Task: estimate the WC result for LiAgIn2S4 [I-4].
Answer: calculated band gap 1.22 eV

Task: estimate the DFT-r2SCAN result for Ti4Ni15Sb [#123].
Answer: average Bader volume of Ti 8.8 Å^3, average Bader volume of Ni 12.1 Å^3 and average Bader volume of Sb 16.1 Å^3